DFT results

1. trigonal AgIrO₆Rh (space group P-31c): r2SCAN meta-GGA average Bader volume per Ag atom 15.4 Å3, average Bader volume per Rh atom 10.6 Å3, average Bader volume per Ir atom 10.9 Å3, average Bader volume per O atom 11.5 Å3
2. Ba2MgAu3As4 (space group P-4m2): r2SCAN meta-GGA average Bader volume per Ba atom 26.0 Å3, average Bader volume per Mg atom 7.1 Å3, average Bader volume per Au atom 24.7 Å3, average Bader volume per As atom 25.5 Å3
3. monoclinic C₃La₂N₆ (space group C2/m): r2SCAN meta-GGA average Bader volume per La atom 19.7 Å3, average Bader volume per C atom 6.6 Å3, average Bader volume per N atom 17.6 Å3
4. Sr2Ag3ZnGa4 (space group P-4m2): r2SCAN meta-GGA average Bader volume per Sr atom 19.5 Å3, average Bader volume per Ag atom 24.4 Å3, average Bader volume per Zn atom 19.2 Å3, average Bader volume per Ga atom 20.9 Å3
5. monoclinic C₁₄H₁₂O₁₀Pb₂S₂ (space group P2₁/c): r2SCAN+rVV10 average Bader volume per Pb atom 21.2 Å3, average Bader volume per H atom 6.2 Å3, average Bader volume per C atom 10.2 Å3, average Bader volume per O atom 15.6 Å3, average Bader volume per S atom 5.0 Å3
6. hexagonal H₉Ir₂K₃ (space group P6₃/mmc): r2SCAN meta-GGA average Bader volume per K atom 21.7 Å3, average Bader volume per Ir atom 21.5 Å3, average Bader volume per H atom 10.0 Å3
7. tetragonal Ni₃RuSi₄Y₂ (space group P-4m2): r2SCAN meta-GGA average Bader volume per Y atom 14.2 Å3, average Bader volume per Ni atom 14.8 Å3, average Bader volume per Ru atom 19.7 Å3, average Bader volume per Si atom 14.5 Å3
8. orthorhombic Al₃Pd₄Sc₂ (space group Cmce): r2SCAN meta-GGA average Bader volume per Sc atom 11.6 Å3, average Bader volume per Pd atom 25.5 Å3, average Bader volume per Al atom 8.0 Å3
9. tetragonal GaMoO₆V (space group P4₂nm): r2SCAN+U average Bader volume per Ga atom 7.0 Å3, average Bader volume per V atom 6.9 Å3, average Bader volume per Mo atom 9.3 Å3, average Bader volume per O atom 11.6 Å3
10. triclinic C₁₉H₁₁Cl₂CuN₃OS₂ (space group P-1): r2SCAN+rVV10 average Bader volume per Cl atom 33.4 Å3
11. tetragonal Ag₂AlCuTe₄ (space group I-4): r2SCAN+rVV10 average Bader volume per Ag atom 24.2 Å3, average Bader volume per Cu atom 16.5 Å3, average Bader volume per Al atom 8.8 Å3, average Bader volume per Te atom 39.1 Å3
12. trigonal Cl₈CrCsGe₂ (space group P-3): r2SCAN+U+rVV10 average Bader volume per Cs atom 37.0 Å3, average Bader volume per Cr atom 9.0 Å3, average Bader volume per Ge atom 18.2 Å3, average Bader volume per Cl atom 29.5 Å3
13. monoclinic Se₃TaTeW (space group Pm): r2SCAN+rVV10 average Bader volume per Ta atom 13.8 Å3, average Bader volume per W atom 15.6 Å3, average Bader volume per Te atom 29.6 Å3, average Bader volume per Se atom 25.8 Å3
14. monoclinic C₉H₃Co₂FO₆ (space group C2/c): r2SCAN+rVV10 average Bader volume per Co atom 9.4 Å3, average Bader volume per H atom 7.0 Å3, average Bader volume per C atom 8.8 Å3, average Bader volume per O atom 15.0 Å3, average Bader volume per F atom 11.7 Å3
15. monoclinic AcCs₂ScTe₄ (space group P2/m): r2SCAN+rVV10 average Bader volume per Cs atom 41.0 Å3, average Bader volume per Sc atom 12.8 Å3, average Bader volume per Ac atom 27.2 Å3, average Bader volume per Te atom 50.8 Å3
16. monoclinic MoO₆PaPb₂ (space group C2/m): r2SCAN+U average Bader volume per Pb atom 21.1 Å3, average Bader volume per Pa atom 15.3 Å3, average Bader volume per Mo atom 12.4 Å3, average Bader volume per O atom 13.3 Å3
17. NaAgGa2O4 (space group I-4): r2SCAN meta-GGA average Bader volume per Na atom 8.6 Å3, average Bader volume per Ag atom 20.4 Å3, average Bader volume per Ga atom 8.8 Å3, average Bader volume per O atom 14.9 Å3
18. tetragonal CrSiZr (space group P4/nmm): r2SCAN meta-GGA average Bader volume per Zr atom 15.3 Å3, average Bader volume per Cr atom 12.8 Å3, average Bader volume per Si atom 21.7 Å3
19. monoclinic BBiF₁₀Sr (space group P2₁/c): r2SCAN meta-GGA average Bader volume per Sr atom 16.1 Å3, average Bader volume per Bi atom 11.6 Å3, average Bader volume per B atom 1.0 Å3, average Bader volume per F atom 15.6 Å3
20. tetragonal AsEuPt (space group I4₁md): r2SCAN meta-GGA average Bader volume per Eu atom 19.0 Å3, average Bader volume per Pt atom 25.4 Å3, average Bader volume per As atom 22.2 Å3
21. LaPd5P (space group P4/mmm): r2SCAN meta-GGA average Bader volume per La atom 17.9 Å3, average Bader volume per Pd atom 17.7 Å3, average Bader volume per P atom 13.5 Å3
22. Ir2Sn3 (space group P63/mmc): r2SCAN meta-GGA average Bader volume per Ir atom 23.1 Å3, average Bader volume per Sn atom 19.0 Å3
23. AuZn3Ga (space group P21): r2SCAN meta-GGA average Bader volume per Au atom 22.3 Å3, average Bader volume per Zn atom 13.9 Å3, average Bader volume per Ga atom 16.2 Å3
24. trigonal Al₂Au₂CaSr (space group P-3m1): r2SCAN meta-GGA average Bader volume per Sr atom 20.3 Å3, average Bader volume per Ca atom 13.1 Å3, average Bader volume per Au atom 38.6 Å3, average Bader volume per Al atom 16.1 Å3